Simulation summary

crystal; space group; theory; remark; result
MnTiAsSb; No. 156; PBE+rVV10L; another spin order may be lower; total magnetic moment 3.34 μB per formula unit
La2MnPt3As4; P-4m2; r²SCAN; -; total spin moment 0.00 μB per formula unit
AgTeS; P213; r²SCAN; -; total spin moment 0.00 μB/formula unit
KMn2RhO6; No. 193; r²SCAN; -; total spin moment 0.00 μB per formula unit
MnFeAu4Ga2; P4/mmm; GGA-PBEsol; another spin order may be lower; total spin moment 6.83 μB per formula unit
CsTbS2; R-3m; HSE; other calculations of this phase find no net moment; magnetic moment 6.0 μB/formula unit
RbKCr2Se2; No. 99; r²SCAN; -; total spin moment 0.00 μB per formula unit
NaInGeSe4; No. 62; r²SCAN+rVV10; -; net magnetic moment 0.00 μB per formula unit
AlVO4; R-3; r²SCAN+rVV10; -; magnetic moment 0.00 μB per formula unit
SrRuNiO6; No. 149; r²SCAN; -; net moment per formula unit 2.00 μB
Sn3NbTe5; P3; r²SCAN+rVV10; -; magnetic moment per formula unit 0.00 μB
α-Sr2VO4; I4/mmm; DFT-LDA; other calculations of this phase find no net moment; magnetic moment 0.81 μB/formula unit
Zr3InN; No. 63; r²SCAN; -; magnetic moment per formula unit 0.00 μB
RaTa7O9; No. 123; r²SCAN; -; net magnetic moment per formula unit 0.00 μB
LiCu2VO4; No. 31; HSE; -; net moment 0.00 μB/formula unit
Mn3B; No. 63; r²SCAN; -; net magnetic moment 0.00 μB/formula unit
Ga7P7H3Cl3; No. 8; r²SCAN+rVV10; -; magnetic moment 0.00 μB per formula unit
MgTiTe; No. 156; r²SCAN+rVV10; the magnetic order is undecided; net magnetic moment 0.58 μB per formula unit
Ce2Ru2Al2C; No. 12; HSEsol; another spin order may be lower; magnetic moment 2.04 μB per formula unit
Al3BC3; No. 194; r²SCAN+rVV10; -; net moment per formula unit 0.00 μB
cubic perovskite SRO; -; DFT-LDA; doubtful; net moment 1.06 μB/formula unit
ZnTeO4; No. 60; r²SCAN; -; magnetic moment 0.00 μB per formula unit
MnGeSe3; Cmcm; r²SCAN; another spin order may be lower; magnetic moment 3.38 μB per formula unit
RuOs; No. 51; r²SCAN; -; total spin moment 0.00 μB per formula unit
Ni3Fe6TeO15; R3; r²SCAN+U; -; net moment 2.0 μB/formula unit
brucite magnesium hydroxide; No. 164; r²SCAN; -; net magnetic moment per formula unit 0.00 μB
Fe7Cr6; R-3m; GGA-PBEsol; "doubtful; another spin order may be lower"; net magnetic moment per formula unit 3.12 μB
BaSrLuFeO6; No. 216; GGA-PBEsol; another spin order may be lower; net moment 3.0 μB/formula unit
CaCdVO3Te; No. 4; r²SCAN; the magnetic order is undecided; magnetic moment per formula unit 1.00 μB
InMnF3; No. 40; r²SCAN+rVV10; "not the ground state; doubtful: it relaxed to a cell whose proportions differ from the given one's by over 8%"; net magnetic moment 5.0 μB/formula unit
NaBeSb; P63/mmc; r²SCAN+rVV10; -; magnetic moment 0.00 μB/formula unit
TlSr5Zn12O18; No. 6; HSEsol; -; total spin moment per formula unit 0.00 μB